First-principles data

monoclinic C7H15BrN2O (P21); r²SCAN+rVV10 shifted to the HSE06 gap; refractive index at long wavelengths: 1.59; electronic permittivity: 2.52; refractive index at 589 nm: 1.60; birefringence at long wavelengths: 0.056; birefringence at 589 nm: 0.060; Abbe number: 51
orthorhombic In5 P3 S3 (Pmm2); r²SCAN+rVV10; mean phonon frequency (In): 122 cm-1; mean phonon frequency (P): 299 cm-1; mean phonon frequency (S): 230 cm-1
monoclinic Au4 La3 Pb4 Y1 (C2/m), fixed La3YAu4Ge4 cell; BLYP; density of states within about 0.4 eV of the Fermi level: 0.528 states/eV per atom
Ag2PbS3 (Cmc21); MACE-MPA-0 (machine-learned potential); volume: 26 Å³/atom